[r2SCAN+U] AgVF7 (P-1): energy of formation = -2.29 eV per atom
[r2SCAN+rVV10] orthorhombic CsCrCl3 (Pbcn, orthorhombic): energy of formation = -1.88 eV per atom
[DFT (r2SCAN)] NbRuGe (Pnma), no spin: energy of formation = -0.46 eV per atom
[r2SCAN+rVV10] Na2Te (Fm-3m): energy of formation = -1.10 eV per atom [experiment: formation enthalpy -334.7 kJ/mol (cubic, 298 K)]
[DFT (r2SCAN)] Rb3ReN3 (C2/m): energy of formation = -0.43 eV per atom
[DFT (r2SCAN)] orthorhombic Rb2PbF4 (Pnma, orthorhombic): energy of formation = -2.70 eV per atom
[r2SCAN+rVV10] tetragonal KTaF6 (P42/mcm, tetragonal): energy of formation = -3.53 eV per atom
[DFT (PBE)] cubic MgMnNi2 (Fm-3m, cubic): energy of formation = -0.09 eV per atom
[DFT (r2SCAN)] tetragonal KCuS (P4/nmm, tetragonal): energy of formation = -0.75 eV per atom
[DFT (r2SCAN)] tetragonal Ta3Ru2Ti (P4/mmm, tetragonal): energy of formation = -0.32 eV per atom
[AM05] CuPt-ordered InAs0.5Sb0.5 (R3m, rhombohedral): energy of formation = -0.15 eV per atom
[MACE-MPA-0 (machine-learned potential)] cubic Ir2Sb (Fm-3m, cubic): energy of formation = 0.17 eV per atom
[DFT (r2SCAN)] orthorhombic V2Al (Immm, orthorhombic): energy of formation = -0.26 eV per atom
[r2SCAN+U] monoclinic Na5Ni2F12 (C2, monoclinic): energy of formation = -2.44 eV per atom
[PBE+D3(BJ)] In2SeS (P-6m2), P-6m2 order with 0% unlike pairs: energy of formation = -0.53 eV per atom
[DFT (r2SCAN)] hexagonal YAuIn (P-62m, hexagonal): energy of formation = -0.87 eV per atom
[r2SCAN+rVV10] monoclinic Ag3AuTe2 (Pc, monoclinic): energy of formation = -0.06 eV per atom
[DFT (PBEsol)] CaAlAs (I4/mmm): energy of formation = -0.66 eV per atom
[DFT (r2SCAN)] Be2PN3 (Cc): energy of formation = -1.17 eV per atom
[DFT (r2SCAN)] rhombohedral LaMg2FeNi8 (R-3m, rhombohedral): energy of formation = -0.18 eV per atom
[DFT (r2SCAN)] rhombohedral PtGaSi (R-3m, rhombohedral): energy of formation = -0.57 eV per atom
[DFT (r2SCAN)] monoclinic Li3Cu3V2O8 (Pm, monoclinic): energy of formation = -1.95 eV per atom
[DFT (PBE)] rhombohedral ScCrO3 (R3c, rhombohedral): energy of formation = -2.71 eV per atom
[DFT (PBEsol)] tetragonal Ti2CuAl (P4/mmm, tetragonal): energy of formation = -0.26 eV per atom